Calculations on SnGe9 in Imm2 with DFT-r2SCAN yield a unit cell volume of 479.2 Å³, a number of formula units Z of 2 and a volume per atom of 23.96 Å³.
With DFT-PBEsol, we obtain for BaMgAu2Zn2 in P-3m1 a unit cell volume (Z = 1) of 131.2 Å³.